Calculated properties

tetragonal Pd₃Au₁₂In (space group P4/mmm)
functional: r²SCAN
reflectance (450 nm): 53 %
reflectance (550 nm): 59 %
reflectance (633 nm): 67 %
reflectance (650 nm): 69 %

triclinic C₈H₁₂P₄ (space group P-1), at 3 GPa
functional: B1WC
computed band gap: 2.77 eV

Sn2ZnSSe2 (space group P3m1)
functional: PET-MAD-S 1.6 (machine-learned potential)
formation energy: -0.47 eV/atom

tetragonal HfMn₂Ga₅ (space group I4/mmm)
functional: PBEsol+DMFT at 600 K with a fixed double counting
magnetic ions' share of the states at the poorer edge of the gap by DMFT, taken as 0 if there is no gap or a wide band sets it: 0.00 %
mean lasting moment of the Mn atoms by DMFT: 2.77 μB

monoclinic La₂NSeF (space group C2/m), at 600 K
functional: r²SCAN
median speed (heat carriers along the best direction): 1.6 km/s
median lifetime (heat carriers along the best direction): 3.3 ps

orthorhombic Ba₃P₃O₁₀Cl (space group Pca2₁)
functional: BLYP
formation energy: -2.74 eV/atom

monoclinic Sr₂O(SO₄) (space group C2/m)
functional: r²SCAN
energy above hull: 78 meV/atom
cohesive energy: 5.08 eV/atom
density: 3.87 g/cm³

hexagonal Ag₆Zn₆Ga (space group P6/mmm)
functional: r²SCAN
absorption of a small sphere in water (400 to 700 nm): 11 μm²/μm³
absorption of a small sphere in water (700 to 1350 nm): 2.4 μm²/μm³

InAl2GaP2Bi2 (space group Amm2)
functional: HSE06
formation energy: -0.19 eV/atom

orthorhombic Sb₄Se₃S₃ (space group Pmc2₁), Hᵢ center, in the growth that favours it most
functional: r²SCAN+rVV10 with HSE06 band edges
formation energy with Fermi level at valence band top (charge +1): 0.03 eV
formation energy with Fermi level at valence band top (charge -1): 2.25 eV

Y4Zn2Al (space group R-3m)
functional: HSE06
lowest optical phonon at the zone centre (negative if imaginary): 84.56 cm⁻¹

orthorhombic Mg₂NiO₃ (space group Immm)
functional: r²SCAN+U
quadrupole coupling size (Ni): 0.748 MHz
highest NQR line (Ni): 0.406 MHz

C16H36I8N4O4Pb3 (space group P-1)
functional: r²SCAN+rVV10
energy above hull: 136 meV/atom
cohesive energy: 3.98 eV/atom
density: 3.34 g/cm³
formation energy with spin-orbit coupling: -0.325 eV/atom

tetragonal Mn₂Cu (space group I4/mmm), (103) slab
functional: r²SCAN
work function: 4.37 eV

tetragonal Ti₄Mn₄Si₇ (space group I4/mmm)
functional: r²SCAN
volume: 13.3 Å³/atom

tetragonal MgBeSi₂P₄ (space group I-4)
functional: r²SCAN
formation energy: -0.44 eV/atom